r2SCAN meta-GGA run on Ir6Zn3Al2Ga (Cmmm) finished: electronic DOS in a window of about ±0.4 eV centered on the Fermi energy = 0.250 states/eV per atom
PET-OMat-S (machine-learned potential) run on RuZn2Ga (P63/mmc) finished: lowest zone-center optical phonon frequency (negative if imaginary) = 59.30 cm^-1
r2SCAN meta-GGA run on Hf3Zn7Al2 (R-3m) finished: hafnium 5d occupation number per atom = 3.6, centre of gravity of the occupied Hf 5d states with respect to the Fermi energy = -1.72 eV, zinc 3d occupation number per atom = 9.9, centre of gravity of the occupied Zn 3d states with respect to the Fermi energy = -7.67 eV, aluminum 3p occupation number per atom = 3.0, centre of gravity of the occupied Al 3p states with respect to the Fermi energy = -3.92 eV
PET-OMat-S+D3(BJ) (machine-learned potential) run on SrCuBiSe3 (P21/m) finished: bulk modulus = 46 GPa
r²SCAN+rVV10 run on MgSbS2Cl (C2/m) finished: antimony 5s occupation number per atom = 1.9, DOS-weighted average of E − E_VBM over occupied Sb 5s states = -7.81 eV, antimony 5p occupation number per atom = 2.3, sulfur 3p occupation number per atom = 4.8, DOS-weighted average of E − E_VBM over occupied S 3p states = -2.53 eV, chlorine 3p occupation number per atom = 5.7
MACE-MPA-0 (machine-learned potential) run on Ti4Mn4VFe3Al4 (P-43m) finished: bulk modulus = 135 GPa
r²SCAN+U run on Na3Sc3MoO8 (C2/m) finished: cell volume per atom = 12 Å³ per atom
PET-OMAD-S (machine-learned potential) run on CaLiScIn (F-43m) finished: lowest zone-center optical phonon frequency (negative if imaginary) = 125.3 cm^-1
r²SCAN+rVV10 run on Cs2K2OBr2 (I4/mmm) finished: cesium 5p occupation number per atom = 5.9, DOS-weighted average of E − E_VBM over occupied Cs 5p states = -9.17 eV, potassium 3p occupation number per atom = 6.0, DOS-weighted average of E − E_VBM over occupied K 3p states = -13.69 eV, oxygen 2p occupation number per atom = 5.4, DOS-weighted average of E − E_VBM over occupied O 2p states = -0.34 eV
r²SCAN+rVV10 run on Td-NbIrTe4 (Pmn21) finished: C11 = 113 GPa, C12 = 37.4 GPa, C13 = 20.9 GPa, C22 = 114 GPa, C23 = 19.0 GPa, C33 = 37.5 GPa
r²SCAN+rVV10 run on TlAgHgCl5 (C2/c) finished: cell volume per atom = 28 Å³ per atom
r2SCAN meta-GGA run on ordered Fe2CoSi0.25Ge0.75 (P-43m) finished: ΔEf = -0.2 eV atom⁻¹